First-principles data

[DFT (r2SCAN)] orthorhombic iridium germanide Ir4Ge3 (No. 63): cell volume V = 445.5 Å³, number of atoms in the cell = 28
[DFT-LDA] cubic lithium hafnium iridium silicide LiHfIrSi (No. 216): volume of the conventional unit cell (Z = 4) = 224.8 Å³